DFT results

MoAuAl2 (space group P4/mmm) by r²SCAN => hull distance 58 meV atom⁻¹, cohesive energy 4.40 eV atom⁻¹, total density of states (TDOS) at EF 0.26 per eV per atom, bare electronic specific heat coefficient γ 2.40 mJ/(mol K²), ρ 9.45 g/cc, ΔHf (incl. SOC) -0.355 eV atom⁻¹
AgSeF6 (space group Fm-3m) by r²SCAN => hull distance 74 meV atom⁻¹, cohesive energy 2.89 eV atom⁻¹, total density of states (TDOS) at EF 0.16 per eV per atom, bare electronic specific heat coefficient γ 2.96 mJ/(mol K²), ρ 3.51 g/cc
orthorhombic FeTaSi₂ (space group Immm) by r²SCAN => hull distance 25 meV atom⁻¹, cohesive energy 5.92 eV atom⁻¹, total density of states (TDOS) at EF 0.36 per eV per atom, bare electronic specific heat coefficient γ 3.40 mJ/(mol K²), ρ 9.41 g/cc, ΔHf (incl. SOC) -0.429 eV atom⁻¹
tetragonal YGe (space group I4₁/amd) by r²SCAN => hull distance 29 meV atom⁻¹, cohesive energy 4.95 eV atom⁻¹, total density of states (TDOS) at EF 0.64 per eV per atom, bare electronic specific heat coefficient γ 3.04 mJ/(mol K²), ρ 5.87 g/cc
V3W (space group Immm) by r²SCAN => hull distance 4 meV atom⁻¹, cohesive energy 5.54 eV atom⁻¹, total density of states (TDOS) at EF 1.27 per eV per atom, bare electronic specific heat coefficient γ 11.96 mJ/(mol K²), ρ 10.05 g/cc, ΔHf (incl. SOC) -0.039 eV atom⁻¹
La2U2Se9 (space group Pmma) by r2SCAN+rVV10 => hull distance 4 meV atom⁻¹, cohesive energy 5.12 eV atom⁻¹, total density of states (TDOS) at EF 0.20 per eV per atom, bare electronic specific heat coefficient γ 6.0 mJ/(mol K²), ρ 7.58 g/cc, ΔHf (incl. SOC) -1.673 eV atom⁻¹
hexagonal Zn₂Ag₃Ca (space group P6₃/mmc) by r²SCAN => hull distance 50 meV atom⁻¹, cohesive energy 2.44 eV atom⁻¹, total density of states (TDOS) at EF 0.32 per eV per atom, bare electronic specific heat coefficient γ 4.50 mJ/(mol K²), ρ 7.16 g/cc
HoCoC (space group P42/mmc) by r²SCAN => hull distance 0.0 meV atom⁻¹, total density of states (TDOS) at EF 0.25 per eV per atom, bare electronic specific heat coefficient γ 1.80 mJ/(mol K²), ρ 8.74 g/cc, net magnetic moment excluding 4f moments 0.00 μB per formula unit
tetragonal IrRhZrY (space group P4mm) by r²SCAN => hull distance 47 meV atom⁻¹, cohesive energy 6.47 eV atom⁻¹, total density of states (TDOS) at EF 0.71 per eV per atom, bare electronic specific heat coefficient γ 6.72 mJ/(mol K²), ρ 10.41 g/cc, ΔHf (incl. SOC) -0.870 eV atom⁻¹
orthorhombic SnGa₂Ti₃ (space group Cmmm) by r²SCAN => hull distance 80 meV atom⁻¹, cohesive energy 4.26 eV atom⁻¹, total density of states (TDOS) at EF 0.50 per eV per atom, bare electronic specific heat coefficient γ 7.14 mJ/(mol K²), ρ 6.65 g/cc, ΔHf (incl. SOC) -0.424 eV atom⁻¹
orthorhombic In₃Ca₂Ge₂ (space group Cmmm) by r²SCAN => hull distance 81 meV atom⁻¹, cohesive energy 3.16 eV atom⁻¹, total density of states (TDOS) at EF 0.39 per eV per atom, bare electronic specific heat coefficient γ 6.44 mJ/(mol K²), ρ 5.34 g/cc
orthorhombic PdSrBaSi₃ (space group Fmmm) by r²SCAN => hull distance 14 meV atom⁻¹, cohesive energy 4.32 eV atom⁻¹, total density of states (TDOS) at EF 0.51 per eV per atom, bare electronic specific heat coefficient γ 7.20 mJ/(mol K²), ρ 4.71 g/cc